Calculated properties

wurtzite beryllium oxide
functional: DFT (r2SCAN)
remark: the highest polar mode's
ω_TO(Γ): 714 cm^-1
experimental value: zone-centre TO phonon 702 cm⁻¹ (infrared Lorentz oscillator parameter)